DFT results

PET-OMat-S (machine-learned potential) gives Ta3NbGa2B2 (space group Cm) a volume of the unit cell of 244.2 Å³ and a number of formula units Z of 2.
PBE+D3(BJ) gives Mo3S8W (space group No. 44) a unit cell volume of 415.7 Å³ and a number of formula units Z of 2.
PET-MAD-S 1.6 (machine-learned potential) gives α-BeO4S a cell volume of 139.8 Å³ and a number of formula units Z of 2.
PBEsol gives zinc-blende ZnS (space group F-43m) a unit cell volume of 154.1 Å³ and a number of atoms in the cell of 8.
r2SCAN gives AsZn2 (space group No. 129) a cell volume of 104.6 Å³, a number of formula units Z of 2 and a volume per atom of 17.43 Å³.
r2SCAN predicts that L11 CuNi (space group No. 166) has a unit cell volume (hexagonal axes, 6 atoms) of 65.21 Å³ and a volume per atom of 10.87 Å³.
PET-OMat-S (machine-learned potential) predicts that Ge2Sn3 (space group No. 166) has a volume of the unit cell (hexagonal axes) of 951.6 Å³ and a number of formula units Z of 6.
PBEsol gives FeH2Mn (space group No. 123) a volume of the unit cell of 24.04 Å³ and a number of atoms in the cell of 4.